First-principles data

formula; symmetry; system; theory; remark; result
Cu2GaAlSe4(101) surface; I-4; top layer Se, then Al, Se and Ga, from the bulk band edges; DFT-HSE06; -; surface ionization potential (IP) 5.9 eV
BaGdO2; R-3m; (01-12) surface, ending in half a plane of BaGd over O; DFT-r2SCAN; -; surface energy γ 0.6 J/m^2
Nb9Ir; C2/m; -; PET-OMat-S (machine-learned potential); -; minimum optical phonon frequency ω_min at the Γ point (imaginary modes negative) 114.8 cm^-1
V4Pd5Cu; P4/m; double counting: fixed, bands: pbesol, kelvin: 600; PBEsol+DMFT at 600 K with a fixed double counting, paramagnetic; -; "DMFT gap in the paramagnetic phase 0.0 eV; m*/m_band (DMFT) 1.48; γ_DMFT per f.u. 40.0 mJ/(mol K²); largest long-lived local moment along one axis in paramagnetic DMFT 0.60 μ_B; largest single-axis instantaneous local moment from dynamical mean-field theory 2.05 μ_B"
cinnabar mercury telluride; -; Te_Hg, at the allowed chemical potentials that minimize its formation energy; r²SCAN+rVV10 with HSE06 band edges; further charges may be stable; "formation energy (charge +2, Fermi level at VBM) 0.90 eV; formation energy (charge +1, Fermi level at VBM) 0.78 eV; formation energy (charge 0, Fermi level at VBM) 0.72 eV; formation energy (charge -1, Fermi level at VBM) 1.41 eV; formation energy (charge -2, Fermi level at VBM) 1.94 eV"
P21/m Pt6Si5(001)/P-3m1 TiS2(0001) interface; -; -; r²SCAN+rVV10; this method failed a lab check: work of separation; ideal work of separation 1.53 J/m^2
CaLa3Au4; I4/mmm; -; DFT-r2SCAN; -; "stiffness coefficient c11 90.8 GPa; stiffness coefficient c12 58.4 GPa; stiffness coefficient c13 53.6 GPa; stiffness coefficient c33 97.6 GPa; stiffness coefficient c44 13.4 GPa; stiffness coefficient c66 22.2 GPa"
Mg4Pd2Ga3; C2/m; -; DFT-r2SCAN; -; "intensity reflection coefficient at 450 nm 59 %; intensity reflection coefficient at 550 nm 65 %; intensity reflection coefficient at 633 nm 70 %; intensity reflection coefficient at 650 nm 70 %"
Ba2ZnV2O8; P21/c; -; DFT-r2SCAN; -; "stiffness coefficient c11 84.5 GPa; stiffness coefficient c12 38.0 GPa; stiffness coefficient c13 58.8 GPa; stiffness coefficient c22 115 GPa; stiffness coefficient c23 55.3 GPa; stiffness coefficient c33 104 GPa"
Sr3MgPtO6; R-3c; -; DFT-r2SCAN; -; "5d orbital population per Pt atom (occupied states) 7.6; occupied Pt 5d band center relative to the valence band maximum -3.71 eV; 2p orbital population per O atom (occupied states) 5.2; occupied O 2p band center relative to the valence band maximum -2.57 eV"
Pt4GaAl3; R3; -; DFT-r2SCAN; metallic, and in good metals electrons carry most of the heat; "Pugh ratio (K/G) 2.61; longitudinal acoustic velocity 4.81 km s⁻¹; transverse sound velocity 2.42 km s⁻¹; average acoustic velocity 2.72 km s⁻¹; ΘD 331 K; κL,min 0.90 W/(m·K)"
ScAs3S6; P21/m; -; r²SCAN+rVV10; -; "Pugh ratio (K/G) 1.82; longitudinal acoustic velocity 3.74 km s⁻¹; transverse sound velocity 2.11 km s⁻¹; average acoustic velocity 2.34 km s⁻¹; ΘD 251 K; κL,min 0.57 W/(m·K)"
W3Al2GeSi3; C2; -; DFT-r2SCAN; -; "L* value 75; CIE 1976 a* coordinate -2; CIELAB b* 2; C*ab 3"
SrRuIrAs2; I-4m2; -; DFT-r2SCAN; -; enthalpy of formation -0.8 eV per atom
LaPtSi; I41md; -; rev-vdW-DF2; -; D(E) averaged from about 0.2 eV below to about 0.2 eV above EF 0.655 states/eV per atom
Sc5Rh6Ga; Immm; -; TPSS; -; D(E) averaged from about 0.4 eV below to about 0.4 eV above EF 0.340 states/eV per atom
P63/mcm Zr5Al3C(0001)/F-43m GaSb(111)A interface; -; -; r²SCAN+rVV10; -; shortest interatomic distance across the interface 2.20 Å
PbCdSTe(11-20) surface; R3m; 8.4 Å slab; DFT-r2SCAN; -; surface energy γ 0.2 J/m^2
PtCu3Zn; C2/m; -; DFT-r2SCAN; -; "mean Pt Bader volume 18.4 Å^3; mean Cu Bader volume 11.3 Å^3; mean Zn Bader volume 11.1 Å^3"
LiAgZnSiSe3Te; P1; -; DFT-r2SCAN; -; minimum optical phonon frequency ω_min at the Γ point (imaginary modes negative) 46.57 cm^-1
Ge11TcTe8Se4; P3m1; -; r²SCAN+rVV10; -; volume 25 A^3/atom
La2MgTe4; I-42d; -; r²SCAN+rVV10 shifted to the HSE06 gap; -; "computed energy difference ΔE (absorption onset minus band gap) 0.21 eV; photon energy at which the direct absorption coefficient reaches 10 μm⁻¹ 2.32 eV; direct absorption coefficient at 589 nm 5.1 per μm; ideal solar cell efficiency for a 0.5 μm thick absorber with direct absorption only 23.6 %"
Cs2Rb5O2Br3; I4/mmm; -; r²SCAN+rVV10; -; computed E_gap 1.1 eV
Ga3Al4P6As; Cm; -; LC-ωPBE; -; "computed largest spacing between adjacent energy levels near the Fermi level 6.490 eV; computed energy of the lowest unoccupied state relative to the highest occupied state 6.490 eV"
WMo2Cl12; P-31m; -; r²SCAN+U+rVV10; -; "TN 51 K; mean-field ordering temperature 137 K; Curie–Weiss temperature -134 K; magnon bandwidth 24 meV; maximum magnon propagation speed 9.4 km s⁻¹"
BaTeSe3(100) surface; Pnma; top layer Te, then 3 Se, from the bulk band edges; DFT-HSE06; -; conduction band minimum below the vacuum level 3.2 eV
ScAl4P5; I-4; constrained to the ScAl4As5 lattice; DFT-r2SCAN; -; minimum optical phonon frequency ω_min at the Γ point (imaginary modes negative) 147.0 cm^-1
Ru3CoCu6Al2; Cm; +3% uniaxial strain along [010]; DFT-HSE06; -; "D(E) averaged from about 0.4 eV below to about 0.4 eV above EF 0.354 states/eV per atom; near-EF spin polarization -13.50 %; largest single-site spin moment (m_max) 2.219 μ_B"
L12 erbium trialuminide; -; -; DFT-r2SCAN; -; "principal component of the electric field gradient at the erbium site 0.00 ×10²¹ V/m²; principal component of the electric field gradient at the aluminum site 2.10 ×10²¹ V/m²; asymmetry parameter of the electric field gradient at Al 0.00; magnitude of CQ(Al) 7.44 MHz; highest pure quadrupole resonance frequency of aluminum 2.23 MHz"
KCeO2; R-3m; -; r²SCAN+U; -; "2p orbital population per O atom (occupied states) 4.9; occupied O 2p band center relative to the valence band maximum -3.91 eV"
AuCu I(101) surface; -; 11.1 Å slab; DFT-PBEsol; -; surface energy γ 1.2 J/m^2
AuIrS2; P2/c; -; DFT-r2SCAN; -; "5d orbital population per Au atom (occupied states) 9.6; occupied Au 5d band center relative to the valence band maximum -3.75 eV; 5d orbital population per Ir atom (occupied states) 7.6; occupied Ir 5d band center relative to the valence band maximum -3.19 eV; 3p orbital population per S atom (occupied states) 4.4; occupied S 3p band center relative to the valence band maximum -4.93 eV"